In5P2AsSb2 (space group Cm)
functional: DFT-r2SCAN
conventional cell volume (20 atoms): 596.1 Å³
volume per atom: 29.80 Å³

CsCl-type MgAu
functional: DFT-r2SCAN
conventional cell volume: 34.87 Å³
number of atoms in the cell: 2
volume per atom: 17.43 Å³

triclinic WMoO₄ (space group No. 2)
functional: DFT-r2SCAN
conventional cell volume: 131.2 Å³
number of formula units Z: 2
volume per atom: 10.93 Å³

tetragonal Rh₂Pt₂Au (space group No. 139)
functional: DFT-r2SCAN
conventional cell volume (Z = 2): 151.0 Å³
volume per atom: 15.10 Å³

tetragonal PdNiGe (space group No. 129)
functional: DFT-PBEsol
conventional cell volume (Z = 2): 79.66 Å³

hexagonal LiFeAlH₆ (space group No. 173)
functional: DFT-r2SCAN
conventional cell volume (18 atoms): 139.9 Å³
volume per atom: 7.770 Å³

cubic BaZrF₆ (space group No. 225)
functional: DFT-r2SCAN
conventional cell volume: 785.9 Å³
number of formula units Z: 4

rhombohedral NaNGeO (space group No. 160)
functional: LAK
conventional cell volume (hexagonal axes): 212.6 Å³
number of atoms in the cell: 12
volume per atom: 17.72 Å³